Computed values

* Ti-Mo-Fe compound Ti6MoFe (space group I4/mmm, #139): r²SCAN average DOS within approximately ±0.2 eV of the Fermi level 1.206 states/eV per atom
* Co-Pt-Zn compound CoPt5Zn4 (space group P4/mmm, #123): r²SCAN Co 3d partial density of states at the Fermi level per eV per Co atom 0.94, Pt 5d partial density of states at the Fermi level per eV per Pt atom 0.20, Zn 3d partial density of states at the Fermi level per eV per Zn atom 0.008
* Y-Cu-Ag compound Y5Cu2Ag (space group I4/mcm, #140): r²SCAN average volume per atom 24.9 Å3/atom
* Fr2K4Zn2O5 (francium potassium zinc oxide) (space group C2/m, #12): r2SCAN shifted to the HSE06 gap refractive index in the long-wavelength limit 1.80, optical dielectric constant 3.25, refractive index at 589 nm 1.86, optical birefringence (λ → ∞) 0.050, 589 nm birefringence 0.075, Abbe number (νd) 16